Computed values

With r2SCAN, we obtain for W2Ge (I4/mmm) a total magnetic moment of 0.00 μB/formula unit.
Calculations on hexagonal rhenium boride ReB (#187) with r2SCAN yield a total magnetic moment of 0.00 μB/formula unit.
With r2SCAN, we obtain for Ti6VSb (Amm2) a total magnetic moment of 0.00 μB/formula unit.
With r2SCAN, we obtain for monoclinic palladium silver telluride Pd6Ag3Te (#10) a total magnetic moment of 0.00 μB/formula unit.